Computed values

orthorhombic Y4CoNi3 [Pmm2] by r2SCAN -> NN Co–Ni separation 2.41 angstrom, nearest-neighbour spacing d(Ni–Ni) 2.44 angstrom, NN Y–Ni separation 2.85 angstrom, NN Y–Co separation 2.89 angstrom
orthorhombic CsDyZnSe3 [Cmcm] by r2SCAN+rVV10 -> NN Zn–Se separation 2.43 angstrom, NN Dy–Se separation 2.85 angstrom, NN Cs–Se separation 3.60 angstrom
monoclinic Sr6AgIn3 [P2_1/m] by r2SCAN -> NN Sr–Ag separation 3.22 angstrom, NN Sr–In separation 3.32 angstrom, nearest-neighbour spacing d(In–In) 3.36 angstrom
orthorhombic Ca5ScAu6 [Cmmm] by r2SCAN -> NN Sc–Au separation 2.91 angstrom, NN Ca–Au separation 3.01 angstrom
CaLa5In6 [Cmmm] by r2SCAN -> NN Ca–In separation 3.35 angstrom, NN La–In separation 3.36 angstrom
trigonal MgSiTeO6 [P-31c] by r2SCAN -> NN Si–O separation 1.79 angstrom, NN Te–O separation 1.92 angstrom, NN Mg–O separation 2.15 angstrom
monoclinic Cu2CdSnTe3Se [Cm] by r2SCAN+rVV10 -> NN Cu–Se separation 2.42 angstrom, NN Cu–Te separation 2.56 angstrom, NN Sn–Se separation 2.61 angstrom, NN Cd–Se separation 2.67 angstrom
rhombohedral ZnAlPSe [R3m] by r2SCAN -> NN Zn–P separation 2.33 angstrom, NN Al–P separation 2.37 angstrom, NN Al–Se separation 2.44 angstrom
orthorhombic BaGeSe3 [Cmce] by r2SCAN+rVV10 -> NN Ge–Se separation 2.33 angstrom, NN Ba–Se separation 3.37 angstrom
monoclinic Mg2PdSi2 [C2/m] by r2SCAN -> nearest-neighbour spacing d(Si–Si) 2.34 angstrom, NN Pd–Si separation 2.41 angstrom, NN Mg–Si separation 2.77 angstrom
cubic Ca6Bi2ON [Fm-3m] by r2SCAN -> NN Ca–N separation 2.41 angstrom, NN Ca–O separation 2.45 angstrom, NN Ca–Bi separation 3.44 angstrom
monoclinic Sc3Co2Ga4 [C2/m] by r2SCAN -> NN Co–Ga separation 2.34 angstrom, NN Sc–Co separation 2.76 angstrom, NN Sc–Ga separation 2.85 angstrom
tetragonal BaCoIrGe2 [I-4m2] by r2SCAN -> NN Co–Ge separation 2.39 angstrom, NN Ir–Ge separation 2.39 angstrom, NN Ba–Ge separation 3.43 angstrom
monoclinic C8H20N2O10 [P2_1/c] by r2SCAN+rVV10 -> NN H–O separation 0.98 angstrom, NN H–N separation 1.04 angstrom, NN C–H separation 1.09 angstrom, NN C–O separation 1.23 angstrom
hexagonal Sr2Ag7Al12 [P-6] by r2SCAN -> NN Ag–Al separation 2.62 angstrom, NN Sr–Ag separation 3.31 angstrom, NN Sr–Al separation 3.38 angstrom
orthorhombic Cu14AgGa [Amm2] by r2SCAN -> nearest-neighbour spacing d(Cu–Cu) 2.50 angstrom, NN Cu–Ga separation 2.56 angstrom, NN Cu–Ag separation 2.57 angstrom
orthorhombic Y3ScSe4 [Cmmm] by r2SCAN -> NN Sc–Se separation 2.79 angstrom, NN Y–Se separation 2.85 angstrom
hexagonal HfRhSn [P-62c] by r2SCAN -> NN Rh–Sn separation 2.68 angstrom, NN Hf–Rh separation 2.81 angstrom
monoclinic LiHP2O6 [C2/c] by r2SCAN -> NN H–O separation 1.19 angstrom, NN P–O separation 1.46 angstrom, NN Li–O separation 1.87 angstrom
orthorhombic PbPa2MoO8 [Cmmm] by r2SCAN -> NN Mo–O separation 2.01 angstrom, NN Pa–O separation 2.15 angstrom, NN Pb–O separation 2.37 angstrom
SrIrF6 [R-3] by r2SCAN -> NN Ir–F separation 1.94 angstrom, NN Sr–F separation 2.44 angstrom
monoclinic MgAsS2Br [C2/m] by r2SCAN+rVV10 -> NN As–S separation 2.26 angstrom, NN Mg–S separation 2.54 angstrom, NN Mg–Br separation 2.59 angstrom
Tl2HgPu3O12 [P-1] by r2SCAN+U -> NN Pu–O separation 1.76 angstrom, NN Hg–O separation 2.02 angstrom, NN Tl–O separation 2.67 angstrom
monoclinic YSi4B18C [C2/m] by r2SCAN -> NN B–C separation 1.67 angstrom, nearest-neighbour spacing d(B–B) 1.70 angstrom, NN Si–B separation 1.99 angstrom, nearest-neighbour spacing d(Si–Si) 2.32 angstrom, NN Y–B separation 2.73 angstrom